Computed values

## Sr₄Ni₉O₁₇ (space group #5)
r2SCAN results
remark: another spin order may be lower
net moment: 14.01 μB per formula unit